First-principles data

crystal; space group; system; method; remark; result
KAmHP₃O₁₀; P1̄, #2; -; r2SCAN meta-GGA; -; energy of formation -2.50 eV/atom
Nb(110) on BaF2(110) (fluorite structure); -; -; r²SCAN+rVV10; this method failed a lab check: a work of adhesion's change between two substrates; "work of separation 0.53 J/m²; work of adhesion (at most twice the metal's surface energy) 0.53 J/m²; contact angle 142 degrees"
Tl₂GeAs₂Te₆; P3̄, #147; -; r²SCAN+rVV10; -; "colour CIELAB (L*) 71; colour CIELAB (a*) 2; colour CIELAB (b*) -5; colour CIELAB (C*) 5"
Ga₂SiSe; I4̄2d, #122; -; r2SCAN meta-GGA; -; "vibrational free energy (50 K) 36 meV/atom; vibrational free energy (100 K) 33 meV/atom; vibrational free energy (200 K) 15 meV/atom; vibrational free energy (298 K) -14 meV/atom; vibrational free energy (600 K) -142 meV/atom; vibrational free energy (1000 K) -370 meV/atom"
La₂YZrAs₄; P2/m, #10; -; r²SCAN+rVV10; -; "colour CIELAB (L*) 69; colour CIELAB (a*) -1; colour CIELAB (b*) 2; colour CIELAB (C*) 3"
Ti4CoCu3; P4mm; -; r2SCAN meta-GGA; -; lowest optical phonon at the zone centre (negative if imaginary) 57.46 cm⁻¹
zincblende aluminium arsenide; F4̄3m, #216; As vacancy (VAs); HSE06 hybrid DFT; -; "metastable transition level above valence band (0/-1) 1.21 eV; metastable transition level below conduction band (0/-1) 0.88 eV"
Ba₂Mg₃F₁₀; C2/m, #12; -; r2SCAN meta-GGA; -; "hole mass (along b) 16 m_e; hole mass (at 12° from c) 22 m_e; hole mass (at 12° from the normal to the bc plane) 26 m_e"
LiTaIrAl; F4̄3m, #216; -; HSE06 hybrid DFT; -; calculated band gap 1.05 eV
NiCo₄Pd; P2/m, #10; -; N12; -; net moment 1.22 μB/atom
NaCrVCl₆; P3̄1c, #163; -; r²SCAN+U; -; "energy above hull 0.0 meV/atom; density 2.71 g/cm³"
Ba₂CuAuN; P4/mmm, #123; -; r²SCAN+rVV10; -; "plasma frequency 3.85 eV; rms Fermi velocity 4.63 ×10⁵ m/s; resistivity times mean free path 17.2 ×10⁻¹⁶ Ω m²; lowest plasma frequency 3.46 eV; highest plasma frequency 4.52 eV; resistivity times mean free path along best axis 12.0 ×10⁻¹⁶ Ω m²"
rock-salt BaTe; Fm-3m; O on Te's site; r²SCAN+rVV10 with HSE06 band edges; -; "transition level above valence band (+2/0) 0.08 eV; transition level below conduction band (+2/0) 2.22 eV"
Mn₅Pt₆Cu; Immm, #71; -; r2SCAN meta-GGA; -; "mean Bader charge (Mn) 0.97 e; mean Bader charge (Pt) -0.86 e; mean Bader charge (Cu) 0.27 e"
nickel(II) pyrovanadate (Ni₂V₂O₇); C2/m, #12; -; r2SCAN meta-GGA; -; "lattice constant a 6.213 Å; lattice constant b 8.528 Å; lattice constant c 4.929 Å"
Sm₂Pt₃Ga₅; Ibam, #72; -; r2SCAN meta-GGA; 4f moments left out; net moment 0.00 μB/atom